Task: estimate the r2SCAN result for rhombohedral ordered Cd$_{0.75}$Hg$_{0.25}$Te (space group No. 160) ([1$\bar{1}$00] axis strained uniaxially by +1.5%).
Answer: lowest optical phonon frequency at Γ (imaginary shown as negative) 19.46 1/cm

Task: estimate the LDA result for cubic Cu$_{5}$Nb (space group No. 216) (same cell size and shape as ZrCu$_{5}$).
Answer: electronic density of states near the Fermi level (within about 0.2 eV) 0.496 states/eV per atom

Task: estimate the r2SCAN result for tetragonal Rh$_{2}$MgSc$_{2}$ (space group No. 127).
Answer: per-atom electron population of the occupied Sc(3d) states 1.8, normalized first moment of the occupied Sc 3d projected density of states about E$_{F}$ -2.38 eV, per-atom electron population of the occupied Rh(4d) states 8.6 and normalized first moment of the occupied Rh 4d projected density of states about E$_{F}$ -2.60 eV

Task: estimate the r2SCAN+rVV10 result for monoclinic SnGeTe$_{3}$ (space group No. 14).
Answer: calculated direct gap E$_{g}$^dir 0.55 eV and calculated E$_{g}$^SOC 0.48 eV

Q: What does r2SCAN give for TiRh3Ga2 (space group Cmmm)?
A: The interband part of Im ε(ω) at a photon energy of 0.5 eV is 30, the interband part of Im ε(ω) at a photon energy of 0.75 eV is 21, the interband part of Im ε(ω) at a photon energy of 1 eV is 22, the interband part of Im ε(ω) at a photon energy of 1.25 eV is 16, the interband part of Im ε(ω) at a photon energy of 1.5 eV is 17 and the interband part of Im ε(ω) at a photon energy of 2 eV is 18.

Task: estimate the r2SCAN with HSE06 band edges result for K at the Ba position ($\mathrm{K_{Ba}}$) in cubic double perovskite WMgBa$_{2}$O$_{6}$ (defect formation energy minimized over growth conditions) (remark: further charges may be stable).
Answer: energy of defect formation with the Fermi level at the gap centre 0.14 eV

Task: estimate the r2SCAN + SOC result for K2TlCdF5 (space group Immm).
Answer: spin splitting of the valence band 0.00 meV, linear spin-splitting coefficient for holes 0.00 eV Å, CB spin splitting 0.00 meV and spin-splitting strength α in the conduction band 0.00 eV Å

Task: estimate the r2SCAN result for GaB2 (space group P6/mmm).
Answer: density 5.40 g/cc, energy relative to competing phases 406 meV/atom, cohesion energy 4.67 eV atom⁻¹ and N(E$_{F}$) 0.15 per eV per atom

Task: estimate the PBEsol result for tetragonal CoIrZr$_{2}$ (space group No. 123).
Answer: total magnetic moment per atom 0.30 μ_B/atom

Task: estimate the r2SCAN result for tetragonal GaZn$_{2}$Ir$_{5}$B$_{2}$ (space group No. 127).
Answer: B$_{0}$ 256 GPa

Task: estimate the r2SCAN and r2SCAN+rVV10 result for TbAgTe2 (space group P-421m).
Answer: largest component of the Pockels tensor 1.17 pm/V, (n³r)_max 35.8 pm/V and largest n³r divided by the dielectric constant along the field 1.96 pm/V

Task: estimate the r2SCAN result for monoclinic Zn$_{2}$MgCa$_{2}$ (space group No. 15).
Answer: plasma energy ħω_p 3.98 eV, v$_{F}$,rms 4.91 ×10⁵ m/s, interconnect figure of merit ρλ 16.8 ×10⁻¹⁶ Ω m², lowest Drude plasma frequency 3.29 eV, largest principal plasma frequency 4.54 eV and product of resistivity and electron mean free path along the most favourable axis 14.3 ×10⁻¹⁶ Ω m²

Task: estimate the r2SCAN+U+rVV10 shifted to the HSE06 gap result for triclinic TiPbTlBr$_{6}$ (space group No. 1).
Answer: calculated energy difference ΔE (absorption onset minus band gap) 0.12 eV, absorption threshold for vertical transitions at α = 10 μm⁻¹ 3.92 eV, direct absorption coefficient at 589 nm 0.00 per μm and ideal solar cell efficiency for a 0.5 μm thick absorber with direct absorption only 5.8 %

Q: What does EV93 give for a neutral vacant Ge site ($\mathrm{Va_{Ge}}$) (site 3 of 4) in orthorhombic ordered Sn$_{0.0625}$Si$_{0.4375}$Ge$_{0.5}$ (space group No. 38) (32-site supercell)?
A: The calculated highest occupied to lowest unoccupied eigenvalue gap is 0.000 eV.

Task: estimate the r2SCAN result for tetragonal In$_{3}$ZnPd$_{4}$Sr$_{2}$ (space group No. 115).
Answer: main component V$_{zz}$ of the EFG tensor at Sr -1.11 ×10²¹ V/m², asymmetry parameter of the electric field gradient at Sr 0.77, Sr quadrupolar coupling magnitude 8.19 MHz, highest ν$_{NQR}$(Sr) 1.30 MHz, main component V$_{zz}$ of the EFG tensor at Zn 4.42 ×10²¹ V/m² and asymmetry parameter of the electric field gradient at Zn 0.00

Q: What does r2SCAN give for EuCu2Ga3 (space group P6/mmm)?
A: The reflectance at 450 nm is 55 %, the reflectance at 550 nm is 64 %, the reflectance at 633 nm is 67 % and the reflectance at 650 nm is 67 %.

Task: estimate the r2SCAN result for orthorhombic Ag$_{4}$Mg$_{5}$Ca$_{2}$ (space group No. 69).
Answer: main component V$_{zz}$ of the EFG tensor at Ca 2.32 ×10²¹ V/m², asymmetry parameter of the electric field gradient at Ca 0.15, Ca quadrupolar coupling magnitude 2.28 MHz, highest ν$_{NQR}$(Ca) 0.488 MHz, main component V$_{zz}$ of the EFG tensor at Ag -2.43 ×10²¹ V/m² and asymmetry parameter of the electric field gradient at Ag 0.52

Task: estimate the r2SCAN result for monoclinic YP$_{5}$O$_{14}$ (space group No. 15).
Answer: F$_{vib}$(50 K) 101 meV/atom, F$_{vib}$(100 K) 100 meV/atom, F$_{vib}$(200 K) 93 meV/atom, F$_{vib}$(298 K) 80 meV/atom, F$_{vib}$(600 K) 10 meV/atom and F$_{vib}$(1000 K) -132 meV/atom

Task: estimate the r2SCAN result for a (111)-oriented surface of tetragonal Zn$_{12}$Sc (space group No. 139).
Answer: surface formation energy 1.13 J m⁻²

Task: estimate the r2SCAN result for ScMoB3 (space group Cmcm).
Answer: bare Drude plasma energy 3.57 eV, lowest principal unscreened plasma frequency 2.98 eV, lowest plasmon energy 22.50 eV, α$_{s}$ (opaque sample) 44 %, T$_{lum}$ (film thickness 10 nm) 24 % and width of the hyperbolic region 0.00 eV

Q: What does r2SCAN give for monoclinic GeSi$_{2}$O$_{6}$ (space group No. 5)?
A: The orientationally averaged coefficient of linear thermal expansion α$_{L}$ at 300 K from fully quasiharmonic r²SCAN calculations is 7.8 ppm/K and the fraction of the positive contribution to thermal expansion canceled by modes with negative Grüneisen parameters at 300 K (r2SCAN) is 3 %.

Task: estimate the PET-OMat-S (machine-learned potential) result for tetragonal Mn$_{4}$WNb$_{5}$ (space group No. 123).
Answer: B$_{0}$ 211 GPa

Task: estimate the r2SCAN result for orthorhombic WSc$_{2}$BiO$_{8}$ (space group No. 65) (remark: has imaginary modes).
Answer: minimum phonon frequency (negative if imaginary) -495 1/cm

Task: estimate the r2SCAN+rVV10 result for monoclinic C$_{6}$H$_{16}$In$_{2}$N$_{2}$Se$_{5}$ (space group No. 15).
Answer: mean atoms-in-molecules (AIM) charge on N -1.13 e, mean atoms-in-molecules (AIM) charge on H 0.19 e, mean atoms-in-molecules (AIM) charge on In 1.11 e, mean atoms-in-molecules (AIM) charge on C 0.10 e and mean atoms-in-molecules (AIM) charge on Se -0.73 e

Task: estimate the r2SCAN+rVV10 result for monoclinic MnRb$_{2}$SeS$_{2}$ (space group No. 12).
Answer: T$_{N}$ 16 K, MFA critical temperature T$_{c}$ 198 K, Curie–Weiss temperature -161 K, magnon band width 21 meV and maximum magnon velocity v$_{max}$ 12 km s⁻¹

Q: What does r2SCAN give for orthorhombic AgHfB (space group No. 63)?
A: The interband part of Im ε(ω) at a photon energy of 3 eV is 14 and the interband part of Im ε(ω) at a photon energy of 5 eV is 6.9.

Task: estimate the r2SCAN result for tetragonal ZnRh$_{3}$Nb$_{2}$ (space group No. 123).
Answer: a-axis length 2.902 Å and length of lattice vector c 10.62 Å

Task: estimate the r2SCAN result for V2Cr3 (space group I4/mmm).
Answer: average volume per atom 12.7 Å³ per atom

Task: estimate the r2SCAN+rVV10 result for monoclinic KH$_{3}$Se$_{2}$O$_{6}$ (space group No. 14).
Answer: monolayer thickness excluding van der Waals radii 6.68 Å, basal spacing of the crystal 8.04 Å and shortest interlayer contact 2.82 Å

Task: estimate the HSE06+D3(BJ) result for CN2OS2 (space group P212121) (at 2 GPa).
Answer: lowest optical phonon frequency at Γ (imaginary shown as negative) 56.28 1/cm

Task: estimate the r2SCAN + SOC result for n-type conduction in orthorhombic SnAg$_{2}$BaS$_{4}$ (space group No. 23) (remark: The undoped crystal's own electrons and holes change the coefficient by 10 μV/K or more up to 10¹⁸ per cm³ at 900 K, and the second set's often at heavier doping and lower temperature too. Those values hang on the gap, and on giving electrons and holes the same relaxation time. r2SCAN usually makes a gap too narrow. HSE06 gives these bands a gap of 1.38 eV).
Answer: thermopower at 900 K for a doping level of 1e+18 cm⁻³ -460 μV/K, thermopower at 900 K for a doping level of 1e+19 cm⁻³ -304 μV/K and thermopower at 900 K for a doping level of 1e+20 cm⁻³ -132 μV/K

Task: estimate the r2SCAN result for hexagonal ZrHf$_{36}$Si$_{17}$C$_{18}$ (space group No. 187).
Answer: total magnetic moment per atom 0.00 μ_B/atom